Computed values

[r²SCAN] Ir2Ba2Ge2B [C2/m]: N(EF) including spin-orbit coupling = 0.32 per eV per atom